At the r²SCAN level, La₃Zn₃Ge₂SbO₁₄ [#150] shows a cell volume (Z = 1) of 314.6 Å³.
According to r²SCAN, TlMo6O17 [P-3m1] has a cell volume of 373.4 Å³ and a number of formula units Z of 1.
According to r²SCAN, NaAlS₂ [#166] has a cell volume (hexagonal axes, 12 atoms) of 257.3 Å³ and a volume per atom of 21.44 Å³.
According to r²SCAN, LiNbO3-type FeInO₃ has a cell volume (hexagonal axes) of 338.7 Å³, a number of atoms in the cell of 30 and a volume per atom of 11.29 Å³.
At the r2SCAN+rVV10 level, NaBiO₃ [#12] shows a cell volume of 592.4 Å³, a number of formula units Z of 8 and a volume per atom of 14.81 Å³.
At the GGA-PBEsol level, InAl4N2As3 [R3m] shows a cell volume (hexagonal axes, Z = 3) of 555.4 Å³.
At the PET-OMAD-S (machine-learned potential) level, BAlP₂ [#156] shows a cell volume of 62.90 Å³, a number of atoms in the cell of 4 and a volume per atom of 15.73 Å³.
According to optPBE-vdW, Cu₂HgSnTe₄ [#121] has a cell volume (Z = 2) of 509.0 Å³ and a volume per atom of 31.81 Å³.
At the r²SCAN level, MgMoO [#123] shows a cell volume of 176.8 Å³ and a number of formula units Z of 5.
According to r2SCAN+rVV10, Ra₂Ir [#225] has a cell volume (12 atoms) of 442.6 Å³.
According to PET-OMat-S (machine-learned potential), TaFeAs [#189] has a cell volume (Z = 3) of 126.7 Å³.
According to GGA-PBEsol, ordered Ga₀.₅Al₀.₅As₀.₅Sb₀.₅ [#156] has a cell volume of 102.7 Å³ and a number of atoms in the cell of 4.